Within r2SCAN+rVV10, SnPtS4 (space group P3m1) (1/1 superlattice) is found to have an electron band mass of 0.53 m0.

CsAgPo (space group P4/nmm) was studied in PBEsol, where its electron band mass equals 0.07 m0.

Sc3GaSe4Te2 (space group C2) was studied in r²SCAN, where its electron band mass equals 0.23 m0.

Ga2AlPAs2 (space group Imm2) was studied in PBEsol, where its electron band mass equals 0.09 m0.

SrCeO2Br (space group Cmc21) was studied in r2SCAN+U, where its electron band mass equals 0.52 m0.

Lu2S2BrI (space group Pmm2) was studied in HSE06+D3(BJ), where its electron band mass equals 0.54 m0.

Within r²SCAN, Ca2CdZnSe2S2 (space group Pmm2) (1 + 1 superlattice) is found to have an electron band mass of 0.24 m0.

chalcopyrite MgGeP2 was studied in PBEsol+D3, where its electron band mass equals 0.35 m0.

Within r2SCAN+rVV10, Pd(BF4)F (space group C2/c) is found to have an electron band mass of 11.00 m0.

Within r²SCAN, Ca10AlTi8TaSi10O50 (space group P-1) is found to have an electron band mass of 2.10 m0.

K2NaOI (space group P4/mmm) was studied in r2SCAN+rVV10, where its electron band mass equals 0.37 m0.

Within r²SCAN, CaBeB14 (space group Imma) is found to have an electron band mass of 0.37 m0.

Rb2YScS4 (space group P-3m1) was studied in r²SCAN, where its electron band mass equals 0.80 m0.

Within LDA, CH3Cl3Sn (space group Pnma) (at p = 4 GPa) is found to have an electron band mass of 0.63 m0.

Within r2SCAN+rVV10, Tl2U2HfSe6 (space group C2/m) is found to have an electron band mass of 0.42 m0.

CeAc3O6 (space group R-3) was studied in r2SCAN+U, where its electron band mass equals 0.43 m0.

Within r2SCAN+D3(BJ), Ge2H8NO2P (space group P21/c) is found to have an electron band mass of 1.19 m0.

Within PBEsol+D3, high tridymite (SiO2) (+2.25% shear, axes [11-20] and [0001]) is found to have an electron band mass of 2.30 m0. In the lab, SiO2 (amorphous) shows an electron mass of 0.5 m_e (film, tunnelling effective mass, thermally grown thin oxide, Fowler-Nordheim tunnelling).

Within r2SCAN+rVV10, NH4H2PO2 (space group Cmme) is found to have an electron band mass of 0.86 m0.

Rb4BeAs2 (space group R-3m) was studied in PBEsol, where its electron band mass equals 0.25 m0.

Within r2SCAN+rVV10, NaPSe4 (space group Ama2) is found to have an electron band mass of 0.15 m0.

Sc2InAlN4 (space group Pm) was studied in PBEsol, where its electron band mass equals 0.25 m0.

HfS2Br2 (space group P-1) was studied in r2SCAN+rVV10, where its electron band mass equals 3.60 m0.

C15H10ClFO2S (space group P-1) was studied in r2SCAN+rVV10, where its electron band mass equals 10.00 m0.